At the r2SCAN level, the (11-20) face of hexagonal Nb4AlSiC2 (space group P-6m2) (6.3 Å slab) shows a mean nearest-neighbour (NN) spacing of 2.230 angstrom, an extent of the slab's atomic coordinates along the surface normal of 4.901 angstrom and a minimum nearest-neighbour distance of 2.045 angstrom.
According to r2SCAN, the (100) face of tetragonal LiRaAgAs2 (lithium radium silver arsenide) (space group I-4m2) (9.2 Å slab) has a mean nearest-neighbour (NN) spacing of 2.747 angstrom, an extent of the slab's atomic coordinates along the surface normal of 7.580 angstrom and a minimum nearest-neighbour distance of 2.511 angstrom.
According to r2SCAN, monoclinic Cd3Hg3Se2Te4 (space group Cm) (under uniaxial strain of +2.4% in the [010] direction, other dimensions fixed) has a mean nearest-neighbour (NN) spacing of 2.764 angstrom, a shortest bond length from Se to its first coordination sphere of 2.680 angstrom and a d_max from Se to its first coordination shell of 2.735 angstrom.
According to r2SCAN, monoclinic Ir-Au compound IrAu5 (space group C2/m) (remark: doubtful: the k-mesh, or the interpolation on it, may be too coarse) has a mean nearest-neighbour (NN) spacing of 2.820 angstrom, a length of lattice vector a of 12.54 angstrom, a unit-cell edge length b of 2.822 angstrom and a cell parameter along the c axis of 5.916 angstrom.
According to HSE06+D3, a sheet of SnI2O6F2 (space group P21) (1 layer) has a mean nearest-neighbour (NN) spacing of 1.854 angstrom, a vertical height h between the lowest and highest atoms of 2.583 angstrom, a length of lattice vector a of 5.484 angstrom and a unit-cell edge length b of 6.108 angstrom.
At the r2SCAN+D3(BJ) level, monoclinic Se (space group C2/c) (ε_biax = +1% in the (001) plane, all other strains zero) shows a mean nearest-neighbour (NN) spacing of 2.348 angstrom, a shortest bond length from Se to its first coordination sphere of 2.340 angstrom and a d_max from Se to its first coordination shell of 2.367 angstrom.
At the HSE06 level, the (110) face of orthorhombic ScCuSnS3 (scandium copper tin sulfide) (space group Cmc21) (3.6 Å slab) shows a mean nearest-neighbour (NN) spacing of 2.355 angstrom, an extent of the slab's atomic coordinates along the surface normal of 4.133 angstrom and a minimum nearest-neighbour distance of 2.229 angstrom.
According to r2SCAN, the (10-10) face of rhombohedral Sc-Ag-Zn-Al compound Sc4AgZn2Al (space group R-3m) (5.5 Å slab) has a mean nearest-neighbour (NN) spacing of 2.820 angstrom, an extent of the slab's atomic coordinates along the surface normal of 4.781 angstrom and a minimum nearest-neighbour distance of 2.753 angstrom.